* Ca2IrCuAl (Imm2, no. 44): DFT (r2SCAN) free-carrier plasma frequency 4.34 eV, rms Fermi velocity ⟨v_F²⟩^(1/2) 5.90 ×10⁵ m/s, figure of merit ρ_0λ 16.5 ×10⁻¹⁶ Ω m², minimum plasma frequency 2.91 eV, Drude plasma energy (maximum over directions) 5.98 eV, ρλ product along the best axis 9.85 ×10⁻¹⁶ Ω m²
* LaIrPtGa5 (Imm2): DFT (r2SCAN) free-carrier plasma frequency 4.66 eV, rms Fermi velocity ⟨v_F²⟩^(1/2) 7.13 ×10⁵ m/s, figure of merit ρ_0λ 17.3 ×10⁻¹⁶ Ω m², minimum plasma frequency 3.75 eV, Drude plasma energy (maximum over directions) 5.13 eV, ρλ product along the best axis 14.3 ×10⁻¹⁶ Ω m²
* Nb5V (Cmmm, no. 65): DFT (r2SCAN) free-carrier plasma frequency 5.68 eV, rms Fermi velocity ⟨v_F²⟩^(1/2) 4.33 ×10⁵ m/s, figure of merit ρ_0λ 7.04 ×10⁻¹⁶ Ω m², minimum plasma frequency 4.91 eV, Drude plasma energy (maximum over directions) 6.61 eV, ρλ product along the best axis 5.14 ×10⁻¹⁶ Ω m²
* La8GeP5 (I-4, no. 82): r2SCAN+rVV10 free-carrier plasma frequency 1.96 eV, rms Fermi velocity ⟨v_F²⟩^(1/2) 2.02 ×10⁵ m/s, figure of merit ρ_0λ 27.7 ×10⁻¹⁶ Ω m², minimum plasma frequency 1.94 eV, Drude plasma energy (maximum over directions) 1.99 eV, ρλ product along the best axis 27.6 ×10⁻¹⁶ Ω m²
* Rh2Pt5Cu2 (C2/m, no. 12): DFT (r2SCAN) free-carrier plasma frequency 3.39 eV, rms Fermi velocity ⟨v_F²⟩^(1/2) 2.31 ×10⁵ m/s, figure of merit ρ_0λ 11.3 ×10⁻¹⁶ Ω m², minimum plasma frequency 2.81 eV, Drude plasma energy (maximum over directions) 3.77 eV, ρλ product along the best axis 9.40 ×10⁻¹⁶ Ω m²
* Zr2PdCu (P4/mmm, no. 123): DFT (r2SCAN) free-carrier plasma frequency 4.20 eV, rms Fermi velocity ⟨v_F²⟩^(1/2) 3.49 ×10⁵ m/s, figure of merit ρ_0λ 11.1 ×10⁻¹⁶ Ω m², minimum plasma frequency 4.11 eV, Drude plasma energy (maximum over directions) 4.39 eV, ρλ product along the best axis 10.7 ×10⁻¹⁶ Ω m²